At the r2SCAN+rVV10 level, monoclinic AsGa₃InP₃ (space group Cm) shows a cell volume (16 atoms) of 350.9 Å³. According to DFT-HSE06, FePt3 (space group P4/mmm) has a conventional cell volume of 58.55 Å³, a number of formula units Z of 1 and a volume per atom of 14.64 Å³. According to DFT-r2SCAN, cubic CGa₂Mn₆ (space group Fm-3m) has a volume of the unit cell of 469.8 Å³ and a number of formula units Z of 4. According to r2SCAN+D3(BJ), orthorhombic AuCaSr₂ (space group Pnma) has a conventional cell volume of 599.1 Å³, a number of formula units Z of 4 and a volume per atom of 37.45 Å³. According to DFT-PBEsol, orthorhombic HfO₆Pb₂Ti (space group Pmm2) has a conventional cell volume of 134.4 Å³ and a number of formula units Z of 1. At the r2SCAN+D3(BJ)-ATM level, LuYO4 (space group Cm) shows a unit cell volume of 149.0 Å³ and a number of atoms in the cell of 12. At the DFT-r2SCAN level, monoclinic MoO₂Sc (space group P2/c) shows a unit cell volume (8 atoms) of 106.4 Å³ and a volume per atom of 13.30 Å³. At the r2SCAN+rVV10 level, tetragonal AlCuSiTe₄ (space group I-4) shows a volume of the conventional unit cell (Z = 2) of 398.7 Å³. According to DFT (LDA), trigonal Mg₃Pb₃S₂Se₄ (space group P-3m1) has a cell volume (12 atoms) of 278.5 Å³ and a volume per atom of 23.21 Å³. At the DFT-r2SCAN level, hexagonal FeMnP shows a unit cell volume of 103.6 Å³ and a number of formula units Z of 3. According to MACE-MPA-0 (machine-learned potential), orthorhombic HfN₄Ti₂Zr (space group F222) has a volume of the conventional unit cell of 348.8 Å³ and a number of formula units Z of 4. At the DFT-r2SCAN level, YMgAl3 (space group Cmcm) shows a volume of the unit cell (20 atoms) of 412.6 Å³. According to DFT (LDA), trigonal MgO₂Zn (space group P3m1) has a unit cell volume of 45.37 Å³ and a number of atoms in the cell of 4. According to DFT-r2SCAN, monoclinic Mg₇S₂Se₂Te₃ (space group C2/m) has a unit-cell volume of 619.7 Å³ and a number of atoms in the cell of 28. According to BLYP, LaPd3N2I2 (space group Cc) has a conventional cell volume (Z = 4) of 849.5 Å³. At the DFT-r2SCAN level, hexagonal Cl₂INa (space group P6₃/mmc) shows a cell volume V of 256.7 Å³, a number of atoms in the cell of 8 and a volume per atom of 32.09 Å³. According to DFT-r2SCAN, YFeIr (space group Cmcm) has a cell volume V of 415.0 Å³, a number of formula units Z of 8 and a volume per atom of 17.29 Å³. At the DFT-r2SCAN level, Mn4Cr3Se8 (space group R-3m) shows a cell volume (hexagonal axes) of 955.8 Å³ and a number of formula units Z of 3. At the DFT-HSE06 level, cubic PdSSn (space group P2₁3) shows a unit cell volume of 231.5 Å³ and a number of formula units Z of 4. According to PBE+D3, orthorhombic B₆Ca₁₀Ge₁₆O₅₁ (space group Pba2) has a unit cell volume (Z = 2) of 1909 Å³ and a volume per atom of 11.50 Å³. At the HISS level, orthorhombic Ag₂In₃SnZr₂ (space group Fmmm) shows a unit-cell volume (Z = 4) of 661.7 Å³ and a volume per atom of 20.68 Å³. According to DFT-r2SCAN, TiO(SO4) (space group C2/c) has a unit cell volume (Z = 8) of 673.1 Å³. According to SevenNet-0+D3(BJ) (machine-learned potential), theta-Al2O3 (space group C2/m) has a unit cell volume of 189.1 Å³ and a number of formula units Z of 4. At the PET-OMAD-S+D3(BJ) (machine-learned potential) level, triclinic C₆H₁₀N₂₂O₄ (space group P-1) shows a volume of the conventional unit cell (42 atoms) of 415.6 Å³.